| crystal | symmetry | system | functional | remark | result | lab value |
|---|---|---|---|---|---|---|
| C11H17NO2 | P21 | - | r2SCAN+rVV10 | - | calculated minimum direct energy gap 4.51 eV | - |
| Sc8AsP3Te4 | R-3m | - | r2SCAN | - | heat of formation -1.56 eV per atom | - |
| P6/mmm LaZn5(10-10) on P-3m1 MgBr2(0001), fit 2 | - | - | r2SCAN+rVV10 with HSE06 band edges | this method failed a lab check: a barrier's change between two metals on one substrate | φBn 1.09 eV; φBp 4.37 eV | - |
| NbW2Mo3 | Amm2 | - | r2SCAN | - | λ 0.266; electronic MFP λe (T = 300 K) 18.27 nm | - |
| YFe4Ge2 | P42/mnm | - | r2SCAN | - | atomic volume 15.2 Å^3/atom | - |
| Ti3Ge | Cmcm | - | r2SCAN | the magnetic order is undecided | magnetization M 0.00 μB per atom | - |
| CoRh2IrO8 | P2/m | - | r2SCAN+U | - | G 108 GPa; elastic modulus 283 GPa; Poisson's coefficient ν 0.31; ρ_calc 8.07 g/cm^3; K 244 GPa; universal anisotropy factor AU 2.8 | - |
| C8H14MgN4O8 | P21/c | - | r2SCAN+rVV10 | - | electron density-of-states effective mass 20 mₑ; NC (300 K) 2.3e+21 cm^-3; energy distance from the lowest conduction band to the next 0.00 eV; valence-band hole effective mass 27 mₑ; hole DOS mass mdh 18 mₑ; valence band effective density of states Nv at 300 K 2e+21 cm^-3 | - |
| Au2SeBr3 | P-1 | - | r2SCAN+rVV10 | - | atomic volume 28.3 Å^3/atom | - |
| NH4NaPO3F·H2O | Pc | holes | HSE06+SOC | The holes are so heavy that they may hop rather than move in bands, which the calculation assumes | thermoelectric power at 600 K and a carrier density of 1e+18 cm⁻³ 814 μV/K; thermoelectric power at 600 K and a carrier density of 1e+19 cm⁻³ 615 μV/K; thermoelectric power at 600 K and a carrier density of 1e+20 cm⁻³ 416 μV/K; thermoelectric power at 600 K and a carrier density of 1e+21 cm⁻³ 214 μV/K | - |
| ZrNiAs | P-6m2 | - | r2SCAN | - | magnitude of e²qQ/h at the Ni site 7.67 MHz; maximum nickel nuclear quadrupole resonance (NQR) frequency 3.83 MHz; electric field gradient Vzz at As 0.16 ×10²¹ V/m²; asymmetry parameter of the electric field gradient at As 0.00; magnitude of e²qQ/h at the As site 1.22 MHz; maximum arsenic nuclear quadrupole resonance (NQR) frequency 0.611 MHz | - |
| Ta2Co3Ni3 | Pmmm | - | r2SCAN | - | interband part of Im ε(ω) at a photon energy of 3 eV 31; interband part of Im ε(ω) at a photon energy of 5 eV 8.0 | - |
| CaGa2O4 | Fd-3m | - | HSE06 | - | magnetization M 0.00 μB per atom | - |
| cuprite (Cu2O) | - | pair made of a substitutional Mg impurity at the Cu site and a substitutional Mg impurity at the Cu site (Mg_Cu–Mg_Cu) | r2SCAN | the host may rearrange around Mg_Cu–Mg_Cu(0) | metastable donor level (0/+) above Ev 0.06 eV | - |
| Hf3Ag5 | P4/mmm | - | r2SCAN | - | bare conduction-electron plasma energy Ep 3.62 eV; minimum unscreened plasma energy over polarizations 3.53 eV; energy of the lowest plasmon mode 11.87 eV; negative of the ratio of the real to the imaginary part of the permittivity at 633 nm 0.26; solar absorptance of an opaque sample 34 %; VLT (10 nm film) 19 % | - |
| SrHgTi2O6 | C2/c | - | r2SCAN | - | electric field gradient Vzz at Sr 7.37 ×10²¹ V/m²; asymmetry parameter of the electric field gradient at Sr 0.29; magnitude of e²qQ/h at the Sr site 54.4 MHz; maximum strontium nuclear quadrupole resonance (NQR) frequency 9.00 MHz; electric field gradient Vzz at Ti -2.24 ×10²¹ V/m²; asymmetry parameter of the electric field gradient at Ti 0.63 | - |
| MnNi3 | P63/mmc | - | r2SCAN | - | L* 81; a* coordinate in CIELAB color space 0.00; CIELAB b* 1; CIELAB chroma 1 | - |
| TiGaSi | Cmcm | at 9 GPa | HISS | - | calculated energy band gap 0.00 eV | - |
| Ca2BiVO6 | Cmc21 | - | r2SCAN | - | elastic modulus c11 139 GPa; elastic modulus c12 26.4 GPa; elastic modulus c13 52.9 GPa; elastic modulus c22 85.1 GPa; elastic modulus c23 47.9 GPa; elastic modulus c33 189 GPa | - |
| BaSeF | C2/m | - | r2SCANh | - | atomic volume 25.3 Å^3/atom | - |
| La3CuSnS7 | P63 | at 600 K | r2SCAN | - | Λ_median of heat-carrying phonons 25 nm; median speed of heat-carrying phonons 2.3 km/s; median relaxation time of heat-carrying phonons 10 ps | - |
| CuCd2AlS4 | Cm | - | HSE06 | - | maximum phonon frequency ω_max at Γ (HSE06, no NAC) 455 cm⁻¹; IR intensity of the strongest mode (HSE06) 468 km/mol per formula unit; volume-normalised total infrared band strength at the HSE06 level 12.61 km/mol per Å³; strongest IR line intensity normalized to the sum of all IR intensities, calculated with HSE06 20 % | - |
| KNiPO4 | Pna21 | - | r2SCAN+U | - | calculated energy band gap 3.53 eV | - |
| Sc2GeS4 | Fd-3m | - | PBEsol | - | C44 11.44 GPa; isotropic Poisson ratio (VRH) 0.408; polycrystalline longitudinal elastic wave velocity vl 4.948 km/s; vt (polycrystal) 1.953 km/s; θD from the mean sound velocity 236.1 K | - |
| RbMnBr3 | P63cm | - | r2SCAN+U+rVV10 | - | incompressibility 19 GPa | - |
| SrPd2Zn5 | Immm | - | r2SCAN | - | magnitude of e²qQ/h at the Pd site 32.7 MHz; maximum palladium nuclear quadrupole resonance (NQR) frequency 9.63 MHz | - |
| Sc2RuGa | P4/mmm | at 1.5 GPa | HSE06 | - | wavenumber of the lowest-lying optical phonon at the Brillouin zone centre (negative if imaginary) 138.5 cm⁻¹ | - |
| In2CrF4 | I4/mmm | - | r2SCAN+U | - | VLT (10 nm film) 92 %; width of the hyperbolic region 0.00 eV; mean interband ε″ (800–2500 nm) 1.2 | - |
| InSbSe | Cm | - | r2SCAN+rVV10 | - | shortest In–Se distance 2.64 Å; shortest In–Sb distance 2.81 Å | - |
| Cu2GaBSe4 | I-4 | (101) surface, ending in Cu over Se, from the bulk band edges | HSE06 | - | E_vac − E_VBM 5.51 eV | - |
| CaAg2GeSe4 | I222 | - | r2SCAN+SOC | The undoped crystal's own electrons and holes change the coefficient by 10 μV/K or more up to 10¹⁸ per cm³ at 300 K, up to 10¹⁹ at 600 K and up to 10¹⁹ at 900 K, and the second set's often at heavier doping and lower temperature too. Those values hang on the gap, and on giving electrons and holes the same relaxation time. r2SCAN usually makes a gap too narrow. HSE06 gives these bands a gap of 0.63 eV | σaa/τ at zero doping and T = 300 K 0.034 ×10¹⁸ per Ω m s; σaa/τ at zero doping and T = 600 K 0.63 ×10¹⁸ per Ω m s; σaa/τ at zero doping and T = 900 K 2.1 ×10¹⁸ per Ω m s; intrinsic b-axis conductivity per unit relaxation time (σb/τ) at T = 300 K 0.016 ×10¹⁸ per Ω m s; intrinsic b-axis conductivity per unit relaxation time (σb/τ) at T = 600 K 0.29 ×10¹⁸ per Ω m s; intrinsic b-axis conductivity per unit relaxation time (σb/τ) at T = 900 K 0.93 ×10¹⁸ per Ω m s | - |
| pyrite-type NiSe2 | Pa-3 | - | r2SCAN+D4 | - | lattice constant a 6.002 Å | a = 5.951 Å (pyrite) |